DFT results

When chalcopyrite In0.5Al0.5As (#122) (evaluated at temperature T = 300 K) is calculated with r2SCAN+rVV10, the cubic-to-harmonic force ratio in percent at classical thermal displacements is 17, the percentage contribution of four-phonon processes to the scattering of heat-carrying phonons is 13 and the percentage contribution of tunneling to thermal conductivity is 1.
We ran r²SCAN on BaSm2ZnO5 (Pnma) (at 300 K) and found that its cubic-to-harmonic force ratio in percent at classical thermal displacements is 15, its percentage contribution of four-phonon processes to the scattering of heat-carrying phonons is 15 and its percentage contribution of tunneling to thermal conductivity is 22.
We ran r²SCAN on LiNb3O8 (#14) (evaluated at temperature T = 300 K) and found that its cubic-to-harmonic force ratio in percent at classical thermal displacements is 15, its percentage contribution of four-phonon processes to the scattering of heat-carrying phonons is 6 and its percentage contribution of tunneling to thermal conductivity is 25.
We ran r²SCAN on Y2ZrO5 (#62) (evaluated at temperature T = 300 K) and found that its cubic-to-harmonic force ratio in percent at classical thermal displacements is 11, its percentage contribution of four-phonon processes to the scattering of heat-carrying phonons is 4 and its percentage contribution of tunneling to thermal conductivity is 10.
When Hf3N4 (C2/m) (at 300 K) is calculated with r²SCAN, the cubic-to-harmonic force ratio in percent at classical thermal displacements is 12, the percentage contribution of four-phonon processes to the scattering of heat-carrying phonons is 6 and the percentage contribution of tunneling to thermal conductivity is 2.
When Na6CoSe4 (#186) (evaluated at temperature T = 300 K) is calculated with r²SCAN, the cubic-to-harmonic force ratio in percent at classical thermal displacements is 28, the percentage contribution of four-phonon processes to the scattering of heat-carrying phonons is 13 and the percentage contribution of tunneling to thermal conductivity is 22.
When MgNiMn3O8 (R-3m) (at 600 K) is calculated with r2SCAN+U, the cubic-to-harmonic force ratio in percent at classical thermal displacements is 19, the percentage contribution of four-phonon processes to the scattering of heat-carrying phonons is 7 and the percentage contribution of tunneling to thermal conductivity is 7.
We ran r²SCAN on KSrVO4 (#19) (evaluated at temperature T = 600 K) and found that its cubic-to-harmonic force ratio in percent at classical thermal displacements is 22 and its percentage contribution of tunneling to thermal conductivity is 52.
We ran r²SCAN on La3SiN4F (#62) (evaluated at temperature T = 600 K) and found that its cubic-to-harmonic force ratio in percent at classical thermal displacements is 20, its percentage contribution of four-phonon processes to the scattering of heat-carrying phonons is 12 and its percentage contribution of tunneling to thermal conductivity is 36.
We ran r2SCAN+rVV10 on Ba4In2Te2S5 (P4/mbm) (at 300 K) and found that its cubic-to-harmonic force ratio in percent at classical thermal displacements is 20, its percentage contribution of four-phonon processes to the scattering of heat-carrying phonons is 7 and its percentage contribution of tunneling to thermal conductivity is 9.
When CdAl4As4S (R3m) (at 600 K) is calculated with r²SCAN, the cubic-to-harmonic force ratio in percent at classical thermal displacements is 24, the percentage contribution of four-phonon processes to the scattering of heat-carrying phonons is 24 and the percentage contribution of tunneling to thermal conductivity is 2.
When ThCu2P2 (#164) (evaluated at temperature T = 300 K) is calculated with r²SCAN, the cubic-to-harmonic force ratio in percent at classical thermal displacements is 19, the percentage contribution of four-phonon processes to the scattering of heat-carrying phonons is 36 and the percentage contribution of tunneling to thermal conductivity is 1.
When CuHg2GaSe4 (I-42m) (at 300 K) is calculated with r2SCAN+rVV10, the cubic-to-harmonic force ratio in percent at classical thermal displacements is 24, the percentage contribution of four-phonon processes to the scattering of heat-carrying phonons is 32 and the percentage contribution of tunneling to thermal conductivity is 11.
When CaMg2AsP (#156) (evaluated at temperature T = 600 K) is calculated with r²SCAN, the cubic-to-harmonic force ratio in percent at classical thermal displacements is 25, the percentage contribution of four-phonon processes to the scattering of heat-carrying phonons is 10 and the percentage contribution of tunneling to thermal conductivity is 5.
When Cu3AsS4 (#215) (evaluated at temperature T = 300 K) is calculated with r²SCAN, the cubic-to-harmonic force ratio in percent at classical thermal displacements is 25, the percentage contribution of four-phonon processes to the scattering of heat-carrying phonons is 14 and the percentage contribution of tunneling to thermal conductivity is 4.
We ran r2SCAN+U on ZrMoO4 (#12) (evaluated at temperature T = 300 K) and found that its cubic-to-harmonic force ratio in percent at classical thermal displacements is 14, its percentage contribution of four-phonon processes to the scattering of heat-carrying phonons is 5 and its percentage contribution of tunneling to thermal conductivity is 2.